First-principles data

In2SbAs [P-4m2] / SevenNet-l3i5 (machine-learned potential) / conventional cell volume: 131.9 Å³ / number of formula units Z: 1
K4GdNp3O12 [Im-3m] / r2SCAN / conventional cell volume (40 atoms): 628.4 Å³ / volume per atom: 15.71 Å³
Ga2BiCl [P-6m2] / rev-vdW-DF2 / conventional cell volume (Z = 2): 234.8 Å³
V6CrMo3Al2 [I4mm] / r2SCAN / conventional cell volume: 335.9 Å³ / number of atoms in the cell: 24